DFT results

DFT-PBEsol run on Sr2In3Bi2 (C2/m) finished: volume of the unit cell (Z = 2) = 435.4 Å³, volume per atom = 31.10 Å³
DFT (r2SCAN) run on SrCaTiO4 (Aem2) finished: volume of the unit cell = 364.6 Å³, number of formula units Z = 4